DFT results

Calculations on copper germanium selenide (I-4m2) with DFT-r2SCAN yield a unit-cell volume of 264.4 Å³ and a number of atoms in the cell of 12. With DFT-PBEsol, we obtain for Ca<sub>2</sub>Pd<sub>4</sub>GeAs (Pmn2<sub>1</sub>) a cell volume V of 288.0 Å³ and a number of atoms in the cell of 16. Calculations on Na2CdS2 (C2/c) with DFT-r2SCAN yield a unit-cell volume (Z = 4) of 485.2 Å³. With DFT-PBE, we obtain for gamma-silver iodide a conventional cell volume (Z = 4) of 291.2 Å³.